Simulation summary

* purple plague (AuAl2): r2SCAN mean interband ε2 from 800 to 2500 nm 8.8
* PbBrCl [Cmmm]: GLLB-SC calculated band gap 4.45 eV
* lanthanum zinc aluminum oxide LaZnAl11O19 [P63mc]: r2SCAN (remark: signs depend on the cell's orientation) piezoelectric stress coefficient (e15) 0.05 C/m², piezoelectric stress coefficient (e31) 0.02 C/m², piezoelectric stress coefficient (e33) -0.53 C/m²
* indium gallium aluminum phosphide InGa4AlP6 [Pmm2]: PBEsol volume 21.0 Å³ per atom
* cesium samarium zirconium sulfide Cs2Sm2ZrS6 [C2/m]: r²SCAN+rVV10 volume 30.6 Å³ per atom
* CdAlAsSe [R3m]: B3PW91 calculated band gap 2.27 eV
* potassium thallium cadmium bromide K2TlCdBr6 [P21/c]: r²SCAN+rVV10 field gradient Vzz (Cd) 1.61 ×10²¹ V/m², field gradient's asymmetry (Cd) 0.32
* PtAg3 [Pm-3m]: LDA lowest optical phonon at the zone centre (negative if imaginary) 121.6 cm⁻¹
* AgNO2 [Imm2], conduction electrons: r²SCAN + spin-orbit coupling (remark: The undoped crystal's own electrons and holes change the coefficient by 10 μV/K or more up to 10¹⁸ per cm³ at 900 K, and the second set's often at heavier doping and lower temperature too. Those values hang on the gap, and on giving electrons and holes the same relaxation time. r2SCAN usually makes a gap too narrow. HSE06 gives these bands a gap of 2.65 eV) highest power factor over relaxation time (300 K) 15 ×10¹⁰ W/(m K² s), highest power factor over relaxation time (600 K) 32 ×10¹⁰ W/(m K² s), highest power factor over relaxation time (900 K) 44 ×10¹⁰ W/(m K² s)
* Nb2Co [I4/mcm], +3% biaxial strain in the (110) plane: PET-OMAD-S (machine-learned potential) lowest optical phonon at the zone centre (negative if imaginary) 120.6 cm⁻¹
* tantalum nitride Ta4N5 [I4/m]: r2SCAN tensile strain at the peak stress 12 %, ideal tensile strength along c 41.6 GPa
* ordered Ga2.5Al0.5NP2 [P3m1], (11-20) biaxial strain, ε = -1.6%: PBEsol lowest optical phonon at the zone centre (negative if imaginary) 48.06 cm⁻¹